Computed values

[DFT-LDA] CdZn2BiSb (cadmium zinc bismuth antimonide) in P3m1, superlattice with a 1 + 1 repeat (remark: doubtful: it includes the strain energy of another functional's geometry): E_form = 0.12 eV/atom
[DFT-LDA] PtSnNb2S8 (platinum tin niobium sulfide) in Pm, free-standing 2D crystal, 1-layer slab (remark: doubtful: it includes the strain energy of another functional's geometry): E_form = -0.75 eV/atom
[N12] Ag6GeSO8 in I4_1/amd (remark: doubtful: it includes the strain energy of another functional's geometry): E_form = -0.75 eV/atom
[HSE] CdSnAsSb in Cc (remark: doubtful: it includes the strain energy of another functional's geometry): E_form = -0.14 eV/atom